[MS-PBEl] CoN [P-6m2]: unit cell volume = 15.88 Å³, number of formula units Z = 1